Compound; Space group; Method; Computed least direct gap [eV]
Bi₄Ag₃Ac₃; I4̄3d; HSE06; 0.92